Crystal	Space group	Case	Theory	Remark	Theoretical VBM–CBM gap [eV]	measured
WMn3O6	R-3	-	HSE	not the ground state	2.48	-
InCaAs	P4/nmm	(100)-oriented surface, 12.5 Å thick	HSE12	-	0.00	-
Sn2ZnNa2S6	Fdd2	geometry from r2SCAN plus rVV10 nonlocal correlation	CAM-B3LYP	-	5.52	band gap = 2.71 eV (orthorhombic)
PaAsSe	P4/nmm	-	AM05	-	0.00	-
CsBrF2	Pnnm	+0.5% biaxial strain in the (010) plane	HSE	-	5.19	-
FrPrSe4	P4/nbm	-	r2SCAN+rVV10	4f levels left out	0.88	-
CoTaGe	P4/nmm	-	HSE	-	0.00	-
HfZr5GaSb2	Amm2	-	HSE	-	0.00	-